With r2SCAN+U, we obtain for LiUOsO6 [P-31c] a crystallographic density Dx of 8.57 g cm⁻³ and an energy relative to the most stable decomposition products of 108 meV atom⁻¹.
Calculations on LiOCN [R3m] with r2SCAN+rVV10 yield a formation energy per atom of -1.10 eV per atom.
With vdW-DF3-opt2, we obtain for SnNH [P213] a formation energy per atom of -0.09 eV per atom.
Calculations on VOF [R-3] with revTPSS (remark: doubtful: it includes the strain energy of another functional's geometry) yield a formation energy per atom of -2.41 eV per atom.